Computed values

Cu₂ZnGeS₂Se₂ (P1) was studied in PET-OMAD-S (machine-learned potential), where its volume of the unit cell (8 atoms) equals 157.5 Å³.
Rb₂KSn₂Cl₇ (C2/m) was studied in r2SCAN+rVV10, where its volume of the conventional unit cell equals 813.1 Å³, its number of atoms in the cell equals 24 and its volume per atom equals 33.88 Å³.